Computed values

HSE06+D3 gives PtN2O2 [R-3m, rhombohedral] (pressurized to 1 GPa) a calculated smallest direct gap of 4.081 eV.
r2SCAN with HSE06 band edges gives a europium-on-yttrium substitution in K-phase YSiO2N [C2/c, monoclinic] (under growth conditions most conducive to the defect, on the 4a site at (0, 0, 0)) (remark: By its imaginary polar vibration the perfect crystal would distort at 0 K, and these numbers are for the undistorted form) a formation energy with Fermi level in mid gap of 0.43 eV.
r2SCAN+D3(BJ)-ATM gives Ba2TlTaO6 [Fm-3m] a static dielectric constant of 39.
r2SCAN+rVV10 predicts that InTe [R-3m, rhombohedral] (remark: without LO-TO splitting) has a highest zone-center phonon of 206 cm-1.
DFT-r2SCAN predicts that LiNbO3-type ZnSnO3 [R3c, rhombohedral] has a powder d of 1.54 pm/V, a largest d with pump and harmonic polarised alike of 2.12 pm/V and a Miller ratio of 0.042 pm/V.
r2SCAN+U predicts that RbInUBr6 [P-31c] has a formation energy of -1.5 eV/atom.
DFT-r2SCAN predicts that amorphous Ni0.44Ti0.27Al0.19P0.1 alloy (remark: a learned potential made the glass; some cells are partly ordered) has a density of 5.99 g/cm³.
r2SCAN+rVV10 with HSE06 band edges gives Te on I's site in ScI3 [R-3] an emission width at 300 K (electron capture at charge 0) of 0.36 eV.
r2SCAN with HSE06 band edges predicts that a fluorine-on-oxygen substitution in B-type Y2O3 (on the 4i (0.03, 0, 0.66) site) has a zero phonon line (hole capture at charge 0) of 5.25 eV, a relaxation energy (hole capture at charge 0) of 0.86 eV, a mean phonon energy (hole capture at charge 0) of 58 meV, a lower bound on the Huang Rhys factor (hole capture at charge 0) of 14.8, a classical barrier to nonradiative capture (hole capture at charge 0) of 5.59 eV and an emission peak if radiative (hole capture at charge 0) of 4.39 eV.
DFT-PBEsol gives a vanadium-on-titanium substitution in a sheet of TiBr2 (8.33% V-doped) a net spin moment of the cell of 1 μB and a largest spin moment on one atom of 0.498 μB.
GW (G0W0@r2SCAN) predicts that Cd3Al2Se6 [R3, rhombohedral] (in the Zn3Al2Se6 lattice) has a calculated smallest direct gap of 2.819 eV.
r2SCAN+D3(BJ)-ATM gives MgSc2SnO6 [P-3m1, trigonal] a formation energy of -2.9 eV/atom.